Calculated properties

AMSET without the carriers' screening of phonons (r2SCAN's bands fitted to HSE06's, with spin-orbit coupling) run on Mg2HgTe3 (space group Fdd2), temperature: 900, bands: hse06, carriers: holes, doping: 19 finished: Seebeck coefficient calculated with AMSET at 900 K and a hole concentration of 10¹⁹ cm⁻³ = 456 μV/K, (S²σ)_max for hole doping (AMSET, T = 900 K) = 6.2 μW/(cm K²), maximum p-type power factor along the best axis at 900 K from AMSET = 7.5 μW/(cm K²), ratio of the maximum p-type power factor along the best axis to the worst-axis power factor at the same carrier concentration (AMSET, 900 K) = 1.9, ZT_max (p-type, T = 900 K, κph assumed) = 0.45